* monoclinic RbCsO2Cl [Cm, no. 8]: SOGGA unit cell volume (Z = 2) 283.8 Å³
* tetragonal ZnMg2Se2Te [I-4m2, no. 119]: LDA+U unit cell volume 312.6 Å³, number of formula units Z 2, volume per atom 26.05 Å³
* ThSe2 [P21/m]: rev-vdW-DF2 volume of the conventional unit cell (18 atoms) 455.9 Å³, volume per atom 25.33 Å³
* LiMo6S8 [R-3]: DFT-r2SCAN unit cell volume (hexagonal axes) 820.4 Å³, number of formula units Z 3, volume per atom 18.23 Å³
* monoclinic Ga2Al2S5Se [C2, no. 5]: mBEEF unit-cell volume 363.8 Å³, number of formula units Z 2
* tetragonal Au2BaO2 [I4_1/amd, no. 141]: PBEsol+U unit-cell volume (20 atoms) 370.1 Å³
* ilmenite-type magnesium metastannate: DFT-r2SCAN unit cell volume (hexagonal axes, Z = 6) 338.4 Å³
* Zn7S4Se3 [R3m]: DFT-r2SCAN unit cell volume (hexagonal axes) 876.9 Å³, number of atoms in the cell 42